Simulation summary

CoGe<sub>2</sub>Ni<sub>7</sub>Si<sub>2</sub> (No. 6), Al at the Ni position (next to 1 Co, 1 Ge, 7 Ni and 4 Si), site fraction 1/14 by r2SCAN -> a 5.059 Å, b 3.740 Å, unit-cell parameter c 7.163 Å, average nearest-neighbor distance at the 13-coordinate dopant site 2.566 Å, atomic volume change ΔΩ/Ω<sub>0</sub> 1.916 %
half-Heusler BiHoNi by HSE06 -> 300 K conductivity-to-relaxation-time ratio (undoped) 0.019 ×10¹⁸ per Ω m s, 600 K conductivity-to-relaxation-time ratio (undoped) 0.80 ×10¹⁸ per Ω m s, 900 K conductivity-to-relaxation-time ratio (undoped) 3.4 ×10¹⁸ per Ω m s
LiP<sub>2</sub>Se<sub>6</sub>V (No. 5) by r2SCAN+rVV10 -> in-plane hole effective mass 1.5 m0, hole DOS mass m<sub>dh</sub> 1.3 m0, 300 K effective density of valence-band states N<sub>V</sub> 3.9e+19 cm^-3, energy separation to the next valence band of the same spin 0.43 eV, energy separation between the spin-up and spin-down valence-band maxima 0.72 eV
Cu<sub>2</sub>Se<sub>4</sub>W (No. 111) by r2SCAN+rVV10 -> W–Se nearest-neighbor distance 2.36 Å, Cu–Se nearest-neighbor distance 2.41 Å
MnInF5 (Immm) by r2SCAN+U -> CBM effective mass 0.52 m0
V6Ge2P (P-62m) by r2SCAN -> incompressibility 123 GPa
rosiaite-type O<sub>6</sub>Sb<sub>2</sub>Sr by r2SCAN shifted to the HSE06 gap -> n<sub>o</sub>(589 nm) 1.83, refractive index along the c axis at 589 nm 1.78
Au<sub>3</sub>In (No. 59), under 3 GPa pressure by r2SCAN -> DOS within ~0.2 eV of E<sub>F</sub> 0.286 states/eV per atom